{"formula": "Ba1 Cd1 O3 Zn1", "sg": "Imm2", "xc": "r²SCAN", "unit cell volume [Å³]": 177.0, "number of formula units Z": 2}
{"formula": "Sb4 Se3 Te3", "sg": "C2/m", "xc": "MACE-MPA-0 (machine-learned potential)", "unit cell volume [Å³]": 639.0, "number of formula units Z": 2}